BaRhGe (P21/c) was studied in r²SCAN, where its density of states at the Fermi energy equals 0.33 per eV per atom.
Within r²SCAN, Pt8Te (I4/mmm) is found to have a density of states at the Fermi energy of 0.94 per eV per atom.
Within r²SCAN, trigonal Pt2PdBaSi2 (P-3m1, #164) is found to have a density of states at the Fermi energy of 0.46 per eV per atom.
Within r²SCAN+U, trigonal Cr2ScBaO8 (P-3m1, #164) is found to have a density of states at the Fermi energy of 0.41 per eV per atom.